Q: What does rVV10 give for tetragonal V$_{3}$S$_{2}$ in I4/mmm?
A: The elastic constant C33 is 66.80 GPa, the elastic constant C44 is 15.57 GPa and the Poisson's ratio (Hill average) is 0.247.